Simulation summary

## rhombohedral Ag$_2$Zn$_3$Ga$_3$ (R32)
PET-OMAD-S (machine-learned potential) results
cell volume (hexagonal axes, Z = 3): 378.5 Å³

## monoclinic BaRe$_2$Os$_2$Si$_4$ (C2/m)
BEEF-vdW results
cell volume: 322.7 Å³
number of formula units Z: 2

## monoclinic Hf$_2$Ti$_3$MoN$_6$ (Cm)
r²SCAN results
cell volume: 248.6 Å³
number of atoms in the cell: 24

## tetragonal Hf$_4$N$_3$ (I4/mmm)
PET-MAD-S 1.6 (machine-learned potential) results
cell volume: 184.9 Å³
number of atoms in the cell: 14
volume per atom: 13.21 Å³

## orthorhombic TaW$_3$ (Cmcm)
r²SCAN results
cell volume: 261.0 Å³
number of formula units Z: 4

## trigonal Hf$_2$ZrC$_2$N (P3m1)
PET-OMat-S (machine-learned potential) results
cell volume: 74.59 Å³
number of formula units Z: 1

## rhombohedral AgNiVO$_4$ (R$\bar{3}$)
r²SCAN+rVV10 results
cell volume (hexagonal axes): 552.3 Å³
number of atoms in the cell: 42

## Mn2GeO5 (Cc)
r²SCAN+U+rVV10 results
cell volume: 322.2 Å³
number of formula units Z: 4

## CdIn2GeSb4 (I-42m)
HSE06+D3 results
cell volume (Z = 2): 506.9 Å³
volume per atom: 31.68 Å³

## tetragonal NbRuPtAl (P4mm)
r²SCAN results
cell volume: 59.67 Å³
number of formula units Z: 1
volume per atom: 14.92 Å³

## tetragonal TaNbCrRu (P4mm)
r²SCAN results
cell volume: 60.66 Å³
number of formula units Z: 1

## monoclinic Zr$_2$TiS$_2$Se$_4$ (C2/m)
r²SCAN+D3(BJ) results
cell volume (Z = 2): 422.2 Å³

## rock salt lead(II) selenide (Fm$\bar{3}$m)
CHGNet 0.3.0 (machine-learned potential) results
cell volume (8 atoms): 240.4 Å³

## trigonal ScAgS$_2$ (P3m1)
PET-MAD-S 1.6 (machine-learned potential) results
cell volume: 83.93 Å³
number of formula units Z: 1
volume per atom: 20.98 Å³

## Zr8CoNiGa2 (P422)
GGA-PBEsol results
cell volume (12 atoms): 225.0 Å³
volume per atom: 18.75 Å³

## SrTbIr4 (R-3m)
r²SCAN results
cell volume (hexagonal axes): 664.9 Å³
number of atoms in the cell: 36

## rhombohedral Al$_4$BN$_4$As (R3m)
rev-vdW-DF2 results
cell volume (hexagonal axes, Z = 3): 353.7 Å³

## monoclinic K$_5$BrO$_6$ (C2/m)
r²SCAN results
cell volume (Z = 2): 398.9 Å³
volume per atom: 16.62 Å³

## orthorhombic BaMnRuH$_6$ (Fdd2)
r²SCAN results
cell volume (72 atoms): 862.6 Å³

## monoclinic Y$_3$Te$_2$S$_2$ (C2/m)
r²SCAN+rVV10 results
cell volume: 386.4 Å³
number of formula units Z: 2
volume per atom: 27.60 Å³

## orthorhombic Ba$_4$SeS$_2$Te (Pmmm)
GGA-PBEsol results
cell volume: 282.0 Å³
number of atoms in the cell: 8
volume per atom: 35.25 Å³

## monoclinic BaAu$_2$Sn$_2$ (P2$_1$/m)
HSE results
cell volume (10 atoms): 263.2 Å³
volume per atom: 26.32 Å³

## BaCaN12 (Pm)
vdW-DF results
cell volume: 219.6 Å³
number of formula units Z: 1

## Bi8In3Nb4AsO28 (P2/m)
HSE results
cell volume (44 atoms): 608.5 Å³
volume per atom: 13.83 Å³